Computed values

r²SCAN gives BaBiO(BO3) in Pnma, orthorhombic a wavenumber of the highest-lying longitudinal polar phonon of 1372 1/cm.
r2SCAN+U gives a random solid solution of V0.35Ti0.65O2 in Pnma, orthorhombic a formation energy per atom of -2.9 eV per atom.
r²SCAN gives Sr2PdCu3Ga4 in P-4m2, tetragonal a compression modulus of 71 GPa.
r2SCAN+U shifted to the HSE06 gap gives Mn3Cr3Sb2O16 in Cm, monoclinic a calculated absorption edge offset above Eg of 0.23 eV, an E_onset (direct absorption, α = 10/μm) of 1.33 eV, an optical absorption coefficient for vertical transitions at a wavelength of 589 nm of 4.5 per μm and a theoretical maximum power conversion efficiency of a 0.5 μm thick solar cell from direct absorption of 23.9 %.